Simulation summary

Calculations on MgP4 (P21/c) (at 2.5 GPa) with DFT-HSE06 yield a calculated Eg (direct) of 1.228 eV.
With r2SCAN+U, we obtain for FeSiO4 (C2/c) a magnetization M of 0.67 μB per atom.
Calculations on the (11-20) face of BaSrCuGe (R3m) (4.3 Å thick film) with DFT-HSE06 (remark: doubtful: it includes the strain energy of another functional's geometry) yield a surface formation energy of 0.55 J/m².
With r2SCAN with spin–orbit coupling, we obtain for holes in Ni3InN (Pm-3m) (remark: The undoped crystal's own electrons and holes change the coefficient by 10 μV/K or more up to 10²¹ per cm³ at 300 K, up to 10²¹ at 600 K and up to 10²¹ at 900 K, and the second set's often at heavier doping and lower temperature too. Those values hang on the overlap, and on giving electrons and holes the same relaxation time. r2SCAN can close a real gap. HSE06 gives these bands no gap) a (PF/τ)_max (300 K) of 1.7 ×10¹⁰ W/(m K² s), a (PF/τ)_max (600 K) of 4.1 ×10¹⁰ W/(m K² s) and a (PF/τ)_max (900 K) of 3.9 ×10¹⁰ W/(m K² s).
Calculations on Sn2GeSi (R-3m) ((11-20)-plane biaxial strain: +2.4%) with PET-OMat-S (machine-learned potential) yield a total energy per atom referenced to zero strain of 9.629 meV atom⁻¹ and a direction-averaged in-plane stress σip (positive for tension) of 2.171 GPa.
With PBEsol+D3, we obtain for CsRb2Au3Bi2 (R-3m) a directionally averaged hole effective mass (harmonic mean) of 0.361 mₑ.
Calculations on Mn2Te3Se (Pm) with r2SCAN+rVV10 yield an elastic modulus c11 of 38.3 GPa, an elastic modulus c12 of 25.7 GPa, an elastic modulus c13 of 25.5 GPa, an elastic modulus c22 of 76.2 GPa, an elastic modulus c23 of 26.5 GPa and an elastic modulus c33 of 79.9 GPa.
Calculations on electrons in SrBiO3 (R-3c) with r2SCAN with spin–orbit coupling (remark: The undoped crystal's own electrons and holes change the coefficient by 10 μV/K or more up to 10²¹ per cm³ at 300 K, up to 10²¹ at 600 K and up to 10²¹ at 900 K, and the second set's often at heavier doping and lower temperature too. Those values, of which some even have their sign reversed, hang on the overlap, and on giving electrons and holes the same relaxation time. r2SCAN can close a real gap. HSE06 gives these bands no gap) yield a thermopower S with 1e+18 carriers/cm³ at 300 K of 5 μV/K, a thermopower S with 1e+19 carriers/cm³ at 300 K of 5 μV/K, a thermopower S with 1e+20 carriers/cm³ at 300 K of 5 μV/K and a thermopower S with 1e+21 carriers/cm³ at 300 K of 5 μV/K.
With DFT-r2SCAN, we obtain for ZnInGaSn (F-43m) a Zn 3d orbital occupancy per atom of 10, a mean energy of the filled zinc 3d states measured from the Fermi level of -7.53 eV, an In 5s orbital occupancy per atom of 1.4, a mean energy of the filled indium 5s states measured from the Fermi level of -4.63 eV, an In 5p orbital occupancy per atom of 1.9 and a mean energy of the filled indium 5p states measured from the Fermi level of -4.19 eV.
With DFT-HSE06, we obtain for Pd2Ga3 (P-3m1) a bulk modulus K of 122 GPa.
With DFT-HSE06, we obtain for Ra2YMoO6 (Fm-3m) a ν (Hill average) of 0.279, a vL (polycrystal) of 5.585 km s⁻¹, a transverse sound velocity vt of the polycrystalline aggregate of 3.092 km s⁻¹ and a Debye temperature ΘD from the average sound velocity of 415.6 K.
With the Bethe-Salpeter equation for an X-ray absorption spectrum (on r2SCAN's bands), we obtain for K2PtC2 (P-3m1) a BSE absorption cross-section at the first C K-edge peak of 2.90 Mb.
With DFT-r2SCAN, we obtain for PbZrS3 (Pnma) an elastic modulus c11 of 39.3 GPa, an elastic modulus c12 of 19.1 GPa, an elastic modulus c13 of 19.7 GPa, an elastic modulus c22 of 107 GPa, an elastic modulus c23 of 15.8 GPa and an elastic modulus c33 of 49.2 GPa.
Calculations on MoSi2-type Cr2Al (-1% axial strain in the [100] direction) with HSE12 (remark: without LO-TO splitting) yield a highest phonon wavenumber at q = 0 (without LO–TO splitting) of 454 cm-1.
Calculations on a sheet of BiSb3Te6 (Pm) (2 layers thick) with PBE0@PBE yield a surface ionization potential of 5.26 eV.
With DFT-HSE06, we obtain for the tetragonal AlGaAs2(112) [zincblende (110)]/tetragonal ZnSnP2(110) interface, lattice match 3 (remark: not checked against measurements) a valence band offset of AlGaAs2 with respect to ZnSnP2 of 0.09 eV and a conduction band offset of AlGaAs2 with respect to ZnSnP2 of 0.13 eV.
Calculations on MnAuSn (F-43m) with DFT-r2SCAN yield a dν/dP of the highest-wavenumber mode of 4.0 cm-1/GPa, a mode Grüneisen parameter γ(ω_max) of 2.30, a lowest Grüneisen parameter among modes from 50 cm-1 upward of 2.0 and a K0 of 92 GPa.
Calculations on NaBiNiO4 (Imma) with r2SCAN+U yield an energy above hull (E_hull) of 24 meV atom⁻¹, a density of 6.38 g/cm3 and a formation energy per atom including spin-orbit coupling of -1.239 eV/atom.
With DFT-r2SCAN, we obtain for RuSbO4 (P21/c) (at 300 K) a lattice thermal conductivity along the a axis within a single 100 nm grain of 19 W/(m K), an intragrain lattice thermal conductivity along b for a grain size of 100 nm of 16 W/(m K) and a c-axis κph within one 100 nm crystallite of 21 W/(m K).
Calculations on crystalline HfN on amorphous Al2O3 with 4.5 O/nm² between them with DFT-r2SCAN (remark: a learned potential made the glass) yield a vacuum work function of the separated metal slab of 5.395 eV.
With DFT-r2SCAN, we obtain for Ba2Pd5Cu5 (Pmmm) an average interband ε₂ between 800 and 2500 nm of 20.
With DFT-r2SCAN, we obtain for Sr2Pt4GaGe3 (P-4m2) a hyperbolic window width of 0.00 eV and an average interband ε₂ between 800 and 2500 nm of 37.
Calculations on Ba3YMg4 (P4/mmm) with DFT-r2SCAN yield a site-projected magnetic moment of Y of 0.09 Bohr magnetons.
With DFT-r2SCAN, we obtain for Cu5Au6Zn (Immm) a Cu-3d N(EF) per eV per Cu atom of 0.10, an Au-5d N(EF) per eV per Au atom of 0.085 and a Zn-3d N(EF) per eV per Zn atom of 0.006.